Simulation summary

* scandium oxyiodide (C2/m): HSE06 calculated single-layer band gap 3.12 eV
* InTm2 (P63/mmc), at 4 GPa: r²SCAN total magnetic moment per atom 1.01 μB per atom
* rhombohedral tricalcium silicate (R3m), chlorine dopant on an oxygen site (Cl(O)), site 3a: 0 0 0.83: r2SCAN with HSE06 band edges (remark: further charges may be stable; The perfect crystal gains by a distortion that a defect or a carrier set off in another calculation, so it is probably unstable at 0 K, and these numbers are for the undistorted form) (+1/0) donor level above the valence band 4.75 eV, (+1/0) donor level below the conduction band 0.07 eV
* Zr2HfAs2 (P4/mbm): r²SCAN 400–700 nm absorption cross section per volume of a sphere in water in the small-particle limit 15 μm²/μm³, 700–1350 nm absorption cross section per volume of a sphere in water in the small-particle limit 5.3 μm²/μm³
* AgRh2La5 (I4/mcm): r²SCAN electron occupation of the 5d subshell per lanthanum atom 2.2, barycentre of the filled part of the La 5d band referenced to the Fermi energy -1.77 eV, electron occupation of the 4f subshell per lanthanum atom 0.2, barycentre of the filled part of the La 4f band referenced to the Fermi energy -1.73 eV, electron occupation of the 4d subshell per rhodium atom 8.3, barycentre of the filled part of the Rh 4d band referenced to the Fermi energy -2.67 eV
* Y2SrSi3O10 (P-1): r²SCAN average vibrational frequency of the strontium atoms 137 cm^-1, average vibrational frequency of the yttrium atoms 186 cm^-1, average vibrational frequency of the silicon atoms 592 cm^-1, average vibrational frequency of the oxygen atoms 487 cm^-1
* In3Sr9O2 (0001) surface (P-3m1), outermost layer In, subsurface 3 Sr: r²SCAN average surface stress (f_xx + f_yy)/2 (positive in tension) 0.2 N/m
* La4Ti3O12(10-14) [R-3] on LaAlO3(01-12) [R-3c], coincidence cell 3: r2SCAN+rVV10 minimum interfacial distance 2.03 Å
* 27R-silicon carbide, vacancy on the carbon sublattice (V(C)), site 3a: 0 0 0.25: r2SCAN with HSE06 band edges emission FWHM at 300 K for hole capture in charge state +1 0.52 eV
* Pb3Zr2TiO9 (Cm): r2SCAN shifted to the HSE06 gap long-wavelength refractive index 2.33, clamped-ion dielectric permittivity ε(∞) 5.43, real refractive index (589 nm) 2.41, Δn(λ → ∞) 0.040, birefringence (λ = 589 nm) 0.047, Abbe coefficient 22
* Ti3Rh5/SiGe(110) stack: r2SCAN with HSE06 band edges (remark: this method failed its lab check) φ_Bn 0.70 eV, φ_Bp 0.34 eV
* ZrSc2MnS6 (R3), absolute temperature 300 K: r²SCAN a-axis lattice thermal conductivity of a single 100 nm grain 1.9 W/mK, grain-interior phonon thermal conductivity parallel to b at 100 nm grain size 1.9 W/mK, intragranular κ_lat along the c axis (grain size 100 nm) 2.2 W/mK
* La2SiO4Se (Pbcm), antisite selenium on the oxygen sublattice (Se(O)), site multiplicity 8, Wyckoff letter e, coordinates 0.45 0.23 0.62: r2SCAN with HSE06 band edges (remark: further charges may be stable) number of unpaired electrons in the +2 charge state 0.00, number of unpaired electrons in the +1 charge state 1, number of unpaired electrons in the 0 charge state 0.00, number of unpaired electrons in the -1 charge state 1, number of unpaired electrons in the -2 charge state 0.00
* AuNbSe2 (P63/mmc): r²SCAN volume per atom 21.4 Å³ per atom
* AgTi3N (Pm-3m): r²SCAN average Bader volume of Ti 10.9 Å³, average Bader volume of Ag 26.2 Å³, average Bader volume of N 11.8 Å³
* MnCoNiSe3 (P21/m): r2SCAN+rVV10 11 component of the elastic stiffness tensor in Voigt notation 39.4 GPa, 12 component of the elastic stiffness tensor in Voigt notation 17.5 GPa, 13 component of the elastic stiffness tensor in Voigt notation 21.3 GPa, 22 component of the elastic stiffness tensor in Voigt notation 91.5 GPa, 23 component of the elastic stiffness tensor in Voigt notation 16.9 GPa, 33 component of the elastic stiffness tensor in Voigt notation 69.8 GPa
* 2H-molybdenum disulfide (P63/mmc), silver dopant on a molybdenum site (Ag(Mo)), at the chemical potential limit most favorable to the defect: r2SCAN+rVV10 with HSE06 band edges defect formation energy with E_F halfway between the VBM and CBM 4.12 eV
* ScLu3O6 (R-3), native lutetium interstitial (Lu(i)): DD-RSH-CAM (0/-1) acceptor level above the valence band 6.85 eV, (0/-1) acceptor level below the conduction band 0.47 eV
* Pt(111) [Fm-3m] on Sr2GeSe4(010) [Ama2]: r2SCAN+rVV10 minimum interfacial distance 2.39 Å, interface dipole Δ 2.60 eV
* EuRu2As2 (I4/mmm): r²SCAN d ln μ/d ln V of the magnetic moment μ 0.12, bulk modulus (K) 63.5 GPa
* Cr2AsTe6 (P-31m): r2SCAN+rVV10 (remark: metallic, and in good metals electrons carry most of the heat) Pugh's ductility index (B/G) 2.29, longitudinal speed of sound 3.44 km/s, transverse acoustic velocity 1.81 km/s, mean sound speed 2.02 km/s, Debye temp. 202 K, minimum lattice thermal conductivity 0.44 W/mK
* AgPdSr2N (P4/mmm): r²SCAN electric field gradient V_zz at N 1.93 ×10²¹ V/m², asymmetry parameter of the electric field gradient at N 0.00, N quadrupolar coupling constant C_Q (absolute value) 0.955 MHz, max. NQR freq. (N) 0.716 MHz
* ZnAu3Cu (C2/c): r²SCAN Zn quadrupolar coupling constant C_Q (absolute value) 4.04 MHz, max. NQR freq. (Zn) 1.14 MHz
* TiBaNa2Se4 (I-42m): r2SCAN+rVV10 formation energy from the elements -1.57 eV atom⁻¹
* Al4MnZnSe8 (001) surface (P-4), outermost layer half a layer of Al, subsurface 2 Se and MnAl and, on the other side, outermost layer half a layer of Al, subsurface 2 Se and ZnAl: r2SCAN+rVV10 mean surface energy γ 0.89 J m-2, offset of occupied surface levels above the VB edge 1.62 eV, unoccupied surface-state depth (E_c − E_ss) 0.30 eV, average of the principal surface stresses (mean of both faces, tension positive) -0.3 N/m
* Ce2CdO2Se2 (P42/nmc), at 600 K: r²SCAN lattice thermal conductivity 2.1 W/mK, lattice thermal conductivity κ_pure of isotopically pure material 2.1 W/mK, lattice thermal conductivity κ_L for 100 nm grains 1.8 W/mK, lattice thermal diffusivity 1.1 mm²/s, ρc_v 1.87 MJ/(m³ K), heat-capacity-weighted anharmonic linewidth-to-frequency ratio in percent 5.2
* Al3La5Ca (P63/mcm): r²SCAN CIE L* 82, colour parameter a* 1, CIELAB yellow-blue coordinate b* 0.00, CIELAB chroma C* 1
* CaLaCuGe3 (Fmmm): r²SCAN ⟨q_Bader⟩(Ca) 1.41 e, ⟨q_Bader⟩(La) 1.47 e, ⟨q_Bader⟩(Cu) -0.41 e, ⟨q_Bader⟩(Ge) -0.82 e
* NbHfSe2Te2 (P-3m1): HSE06+D3(BJ) elastic stiffness c33 75.92 GPa, elastic stiffness c44 33.47 GPa, Poisson's ratio (Hill) 0.196
* Cs2ReI2Cl4 (I4/mmm): r2SCAN+rVV10 distance to the convex hull 15 meV/atom, atomization energy per atom 3.40 eV atom⁻¹, ρ 4.69 g/cc, formation energy E_f calculated with spin–orbit coupling (SOC) -1.418 eV atom⁻¹
* hexagonal lithium zinc antimonide, absolute temperature 300 K: r²SCAN lattice thermal conductivity 2.1 W/mK, lattice thermal conductivity κ_pure of isotopically pure material 2.1 W/mK, lattice thermal conductivity κ_L for 100 nm grains 1.7 W/mK, lattice thermal diffusivity 1.1 mm²/s, ρc_v 1.95 MJ/(m³ K), heat-capacity-weighted anharmonic linewidth-to-frequency ratio in percent 6.2
* CdGa4P4S (R3m), F on S's site: r2SCAN with HSE06 band edges (remark: further charges may be stable) zero-phonon line for electron capture in charge state 0 1.20 eV, reorganisation energy λ for electron capture by a centre of charge 0 0.42 eV, average phonon energy ⟨ħω⟩ for electron trapping at a defect of charge 0 25 meV, HR factor S, lower limit (e⁻ capture, charge state 0) 16.6, classical barrier height E_b for radiationless electron capture at defect charge 0 0.37 eV, emission peak energy for radiative electron capture in charge state 0 0.79 eV